{"compound": "Rb2CdSbH", "space_group": "P21/m, No. 11", "method": "r2SCAN+rVV10", "E_hull [meV atom⁻¹]": 14, "E_coh per atom [eV per atom]": 2.03, "calculated density [g/cm^3]": 4.04, "formation enthalpy with spin-orbit coupling [eV per atom]": -0.410}
{"compound": "Y3BiTe", "space_group": "Pnma, No. 62", "method": "r2SCAN+rVV10", "E_hull [meV atom⁻¹]": 36, "E_coh per atom [eV per atom]": 4.69, "calculated density [g/cm^3]": 6.78, "formation enthalpy with spin-orbit coupling [eV per atom]": -1.062}